DFT-HSE06 run on monoclinic hafnia, defect pair of a Ti dopant on a Hf site and interstitial N (Ti_Hf–Nᵢ) (remark: a lower state of Ti_Hf–N_i(-4) may be missing; Ti_Hf–N_i can rearrange into a lower defect; N_i(-3) can rearrange into a lower defect; the host may rearrange around N_i(-3); N_i can rearrange into a lower defect) finished: binding energy (positive if they attract) (Ti_Hf(-1) + N_i(-3) → Ti_Hf–N_i(-4)) = -0.24 eV
DFT-HSE06 run on corundum (aluminum oxide), defect pair of a C dopant on an O site and a Ti dopant on an Al site (CO–TiAl) finished: binding energy (positive if they attract) (between neutral defects) = 1.93 eV
DFT-r2SCAN run on beta-gallium(III) oxide, defect pair of a N dopant on an O site and a Ti dopant on a Ga site (NO–TiGa) (remark: N_O–Ti_Ga(+5) may not be converged; the host may rearrange around N_O–Ti_Ga(+5)) finished: binding energy (positive if they attract) (N_O(+4) + Ti_Ga(+1) → N_O–Ti_Ga(+5)) = -1.99 eV
DFT-HSE06 run on argutite (germania), defect pair of a N dopant on an O site and interstitial H (N_O–Hᵢ) (remark: N_O–H_i(+4) may not be converged) finished: binding energy (positive if they attract) (N_O(+3) + H_i(+1) → N_O–H_i(+4)) = -0.63 eV